| Formula | Functional | Work of separation [J/m²] | Shortest distance across [Å] | Interface dipole [eV] |
|---|---|---|---|---|
| BeO (101̄0)/MnO₂ (101) interface | r2SCAN+rVV10 | 2.03 | 1.60 | 0.02 |